DFT results

Task: estimate the HSE06 with spin–orbit coupling result for orthorhombic GeS (space group Pnma).
Answer: undoped Seebeck coefficient with scattering by density of states (900 K) -310 μV/K